rhombohedral Pb4 S1 Se1 Te2 (space group R-3m) by r²SCAN => unit-cell volume (hexagonal axes) 750.9 Å³, number of formula units Z 3
AuAlO2 (space group I-42d) by GGA-PBEsol => unit cell volume (16 atoms) 203.9 Å³
HfRuN2 (space group P-6m2) by GGA-PBEsol => volume of the unit cell 42.61 Å³, number of atoms in the cell 4
tetragonal Ag5Zn3 intermetallic (space group P4/mmm) by SOGGA11 => unit cell volume 139.9 Å³, number of atoms in the cell 8
orthorhombic francium beryllium vanadium fluoride (Fr2BeVF6) (space group Pmc2_1) by r2SCAN+U => unit-cell volume (Z = 2) 396.6 Å³
BaV2O6 (space group P21/c) by GGA-PBEsol => volume of the unit cell 236.8 Å³, number of atoms in the cell 18, volume per atom 13.16 Å³
trigonal cesium plutonium vanadium chloride (CsPuVCl6) (space group P312) by r2SCAN+U => unit-cell volume 315.1 Å³, number of formula units Z 1
monoclinic calcium tetraborate (space group P2_1/c) by LDA => unit cell volume 908.2 Å³, number of atoms in the cell 96
tetragonal cerium hafnium zirconium oxide (CeHf3Zr4O16) (space group I-4m2) by r²SCAN => volume of the conventional unit cell (Z = 2) 552.0 Å³, volume per atom 11.50 Å³
monoclinic ZnGa4Al intermetallic (space group C2/c) by r²SCAN => unit-cell volume (24 atoms) 420.5 Å³, volume per atom 17.52 Å³
tetragonal Ge1 Pt6 Si1 (space group I-42m) by GGA-PBEsol => cell volume V (16 atoms) 236.4 Å³
monoclinic niobium vanadium carbide (Nb2V2C3) (space group C2/m) by r²SCAN => unit cell volume (Z = 2) 159.6 Å³
BaIr5B3 (space group C2/c) by r²SCAN => volume of the conventional unit cell 561.6 Å³, number of formula units Z 4
SbS (space group P-3m1) by r2SCAN+rVV10 => conventional cell volume (12 atoms) 309.4 Å³
YScN2 (space group P4/nmm) by GGA-PBE => cell volume (Z = 2) 106.0 Å³
hexagonal B1 Fe3 Ga1 Mn3 Si1 (space group P-6) by r²SCAN => unit-cell volume 104.8 Å³, number of atoms in the cell 9
triclinic Ag1 Ba2 Ca1 Hf3 O12 Ta1 (space group P1) by r²SCAN => unit-cell volume (Z = 1) 272.0 Å³, volume per atom 13.60 Å³
rhombohedral bismuth indium oxide (Bi3InO6) (space group R3) by r2SCAN+U => unit cell volume (hexagonal axes) 462.6 Å³, number of formula units Z 3, volume per atom 15.42 Å³
cubic strontium zinc nitride (Sr3ZnN) (space group Pm-3m) by GGA-PBEsol => unit-cell volume 138.8 Å³, number of formula units Z 1
monoclinic C6 Ge4 Si1 Sn1 (space group Cm) by r²SCAN => unit-cell volume (Z = 2) 296.1 Å³
In4ZnS3 (space group P2/c) by r²SCAN => cell volume V (16 atoms) 357.4 Å³
CdZn3Se2STe (space group Cm) by Stillinger-Weber (force field) => unit cell volume 394.1 Å³, number of atoms in the cell 16
Ca3Ag2AuPSb2 (space group Pm) by r²SCAN => volume of the unit cell (9 atoms) 206.4 Å³
monoclinic potassium thallium indium iodide (K2Tl3InI6) (space group C2) by HSE => cell volume V (24 atoms) 1079 Å³